First-principles data

[r2SCAN+D3(BJ)] Sr₄PdCuZn₂ [P6̄m2, hexagonal]: cell volume V = 259.5 Å³, number of atoms in the cell = 8, volume per atom = 32.44 Å³
[PET-OMAD-S (machine-learned potential)] CaSc₄Ga₅ [P4/mmm, tetragonal]: volume of the unit cell (Z = 1) = 190.5 Å³, volume per atom = 19.05 Å³
[DFT-r2SCAN] V4Ru4Zn3Cu [I4mm]: volume of the unit cell = 319.4 Å³, number of formula units Z = 2, volume per atom = 13.31 Å³
[r2SCAN0] Mg(BrO₃)₂·H₂O [P2₁/c, monoclinic]: cell volume V (Z = 4) = 661.9 Å³